Computed values

We ran DFT (r2SCAN) on SnZnAsP [R3m] (remark: may be too low, without LO-TO splitting) and found that its maximum phonon frequency is 347 1/cm.

When the (10-10) Ni5Cr surface [P-62m] (11.0-Å-thick slab) is calculated with hybrid DFT (HSE06), the calculated band gap is 0.00 eV.

When Cr2F5 [C2/c] (at 300 K) is calculated with r2SCAN+U, the lattice thermal conductivity κL in the a direction is 2.2 W/mK, the lattice thermal conductivity κl in the b direction is 4.6 W/mK and the LTC along the c-axis is 4.6 W/mK.

When montroydite (mercury(II) oxide) ((001) biaxial strain, ε = +1%) is calculated with PBEsol+D3(BJ) (remark: doubtful: it relaxed to a cell whose proportions differ from the given one's by over 8%), the wavenumber of the lowest-lying optical phonon at the Brillouin zone centre (negative if imaginary) is 41.92 1/cm.

When melt-quenched amorphous 21.3Ga2O3–20.6In2O3–41.1SnO2–17ZnO (mol%) is calculated with r2SCAN+rVV10 (remark: a learned potential made the glass; this method failed its lab check; its conductivities tend to be low), the AF thermal conductivity at 300 K is 0.826 W/mK and the coefficient of thermal diffusivity at 300 K is 0.321 mm²/s.

We ran r2SCAN with HSE06 band edges on F-terminated diamond(100) covered by Pd2B (remark: this method failed its lab check) and found that its ΦBn is 1.29 eV and its ΦBp is 4.01 eV.

When PuPO4 [P21/c] is calculated with r2SCAN and HSE06, the frequency of the strongest IR mode is 1014 1/cm, the highest infrared intensity among the vibrational modes is 945 km/mol, the total intensity of the IR-active modes is 4790 km/mol and the highest infrared-active longitudinal optical mode frequency is 1166 1/cm.

When a neutral O vacancy defect (Vac_O) in cubic Mn7CaO12 (40 atoms per supercell) is calculated with DFT (PBEsol) (remark: not the ground state), the electronic density of states near the Fermi level (within about 0.4 eV) is 0.384 states/eV per atom, the DOS spin polarization near EF is -3.66 %, the cell spin magnetic moment is 53.2 μ_B and the maximum spin magnetic moment on a single atom is 3.608 μ_B.

We ran DFT (r2SCAN) on FeTa3N [Cmcm] and found that its modulus of rigidity is 126 GPa, its elastic modulus (E) is 324 GPa, its Poisson's ratio (μ) is 0.29, its crystallographic density Dx is 14.8 g/cc, its bulk modulus B is 253 GPa and its universal anisotropy index A^U is 0.37.

When Sr2MnO3S [P4/nmm] is calculated with DFT (r2SCAN), the crystallographic density Dx is 4.92 g/cc.

When Mg2SCl2 [P-3m1] is calculated with r2SCAN+rVV10, the mn* parallel to the (001) plane is 0.39 m_e and the electron effective mass me* along the c direction is 1.4 m_e.

When SnCoFe2 [F-43m] is calculated with DFT (r2SCAN), the σ_abs/V for a small spherical nanoparticle in water at λ = 400–700 nm is 20 μm²/μm³ and the σ_abs/V for a small spherical nanoparticle in water at λ = 700–1350 nm is 6.3 μm²/μm³.

When NbCsTe2 [P63/mmc] is calculated with r2SCAN+rVV10, the total magnetic moment per atom is 0.00 μ_B/atom.

When cubic Ge(111) on a monoclinic Y2SiO5(10-1) substrate is calculated with r2SCAN+rVV10 with HSE06 band edges, the VBM of Ge relative to Y2SiO5 is 3.47 eV and the CBM of Ge relative to Y2SiO5 is -2.42 eV.

When Mg3Au4Al [P4/mmm] is calculated with DFT (r2SCAN), the average atomic basin volume of magnesium from Bader analysis is 5.6 Å^3, the average atomic basin volume of gold from Bader analysis is 27.9 Å^3 and the average atomic basin volume of aluminum from Bader analysis is 8.3 Å^3.

When calcium peroxide [I4/mmm] is calculated with DFT (r2SCAN) (remark: has imaginary modes), the minimum phonon frequency (negative if imaginary) is -134 1/cm and the maximum phonon frequency is 922 1/cm.